1. CuAg2F6 (#14): PBE0 unit cell volume 248.2 Å³, number of formula units Z 2, volume per atom 13.79 Å³
2. WMoN2 (#123): PET-OMat-S (machine-learned potential) volume of the unit cell 41.38 Å³, number of formula units Z 1
3. GaNiPd2 (#123): PET-OMat-S (machine-learned potential) volume of the conventional unit cell (4 atoms) 55.54 Å³, volume per atom 13.89 Å³
4. Bi2Cs3Br9 perovskite: MS2 unit cell volume (Z = 1) 557.2 Å³, volume per atom 39.80 Å³
5. GaVO4 (P2/c): PBEsol+U conventional cell volume 116.6 Å³, number of formula units Z 2
6. AlGaPbO4 (#125): B3LYP cell volume 214.9 Å³, number of atoms in the cell 14
7. CaMgAu2Ga (I-4m2): PBEsol+D3 unit cell volume (Z = 2) 203.2 Å³
8. MoWS4 (#187): DFT (LDA) volume of the unit cell 102.8 Å³, number of formula units Z 1
9. Cu3MoTi2 (#156): EAM (force field) (remark: doubtful: it relaxed to a cell whose proportions differ from the given one's by over 8%) unit cell volume 91.21 Å³, number of formula units Z 1
10. SnN2O6 (#198): r²SCAN+rVV10 unit-cell volume (36 atoms) 466.6 Å³
11. TlPb3S4 (Cmmm): DFT-r2SCAN cell volume (16 atoms) 419.4 Å³
12. Sn5SbAs6 (#8): DFT-PBE unit cell volume 628.3 Å³, number of atoms in the cell 24, volume per atom 26.18 Å³
13. ZrHf2Se4Te2 (#12): PBE+D3(BJ) conventional cell volume 467.6 Å³, number of atoms in the cell 18, volume per atom 25.98 Å³
14. Co3YB2 (#191): DFT-PBE volume of the unit cell (Z = 1) 65.48 Å³
15. alpha-LaC2: DFT-r2SCAN unit cell volume (6 atoms) 102.8 Å³
16. FeSc4SeS2 (#10): vdW-DF2 cell volume V (Z = 1) 161.2 Å³
17. Ga4Sb2AsP (P-42m): LAK unit cell volume (8 atoms) 210.2 Å³
18. Zn2BePbS4 (#156): DFT-r2SCAN volume of the unit cell (8 atoms) 169.4 Å³
19. AgC4N3 (#46): PET-OMat-S+D3(BJ) (machine-learned potential) cell volume 495.0 Å³, number of formula units Z 4
20. alpha-GaO2H (#62): HSE06+D3 cell volume (16 atoms) 128.6 Å³, volume per atom 8.040 Å³
21. Au4Ca5 (#14): DFT-r2SCAN volume of the unit cell (18 atoms) 471.4 Å³
22. MgSrO2 (#152): MACE-MPA-0 (machine-learned potential) unit cell volume 188.9 Å³, number of atoms in the cell 12
23. ordered Al0.75Ga0.25Sb (#215): DFT-PBEsol volume of the conventional unit cell 233.2 Å³, number of atoms in the cell 8
24. ZnHg5Se3Te3 (#8): SevenNet-l3i5 (machine-learned potential) unit cell volume 782.7 Å³, number of formula units Z 2
25. zinc-blende CdO: SevenNet-l3i5 (machine-learned potential) unit cell volume 137.1 Å³, number of atoms in the cell 8, volume per atom 17.13 Å³
26. V2CN (R-3m): PET-OMat-S (machine-learned potential) cell volume V (hexagonal axes) 107.0 Å³, number of atoms in the cell 12
27. FrNaSe (P4/nmm): PET-MAD-S 1.6 (machine-learned potential) conventional cell volume (Z = 2) 207.5 Å³, volume per atom 34.58 Å³
28. La2SrO4 (#166): DFT-HSE06 unit-cell volume (hexagonal axes, 21 atoms) 417.1 Å³, volume per atom 19.86 Å³
29. ZnIrLaCa (#38): DFT-r2SCAN unit-cell volume (8 atoms) 196.7 Å³
30. HfAlCuS4 (#74): DFT-r2SCAN unit cell volume (28 atoms) 527.0 Å³
31. NiClBr (R3m): rev-vdW-DF2 cell volume (hexagonal axes) 192.1 Å³, number of atoms in the cell 9
32. SiGe7 (#146): DFT-PBE cell volume V (hexagonal axes) 516.6 Å³, number of formula units Z 3